Cl2 Cs1 F8 Li1 in C2/m, No. 12 by r2SCAN+SOC => valence spin splitting 0.00 meV, valence spin splitting coefficient α 0.00 eV Å, conduction spin splitting 0.00 meV, conduction spin splitting coefficient α 0.00 eV Å
C3 Na2 O9 Pb2 in Amm2, No. 38 by r2SCAN+SOC => valence spin splitting 0.00 meV, valence spin splitting coefficient α 0.10 eV Å, conduction spin splitting 91 meV, conduction spin splitting coefficient α 0.58 eV Å
C11H12ClN3S2 in P-1, No. 2 by r2SCAN+SOC => valence spin splitting 0.00 meV, valence spin splitting coefficient α 0.00 eV Å, conduction spin splitting 0.00 meV, conduction spin splitting coefficient α 0.00 eV Å
Bi1 Ga1 O3 in Pnma, No. 62 by r2SCAN+SOC => valence spin splitting 0.00 meV, valence spin splitting coefficient α 0.00 eV Å, conduction spin splitting 0.00 meV, conduction spin splitting coefficient α 0.00 eV Å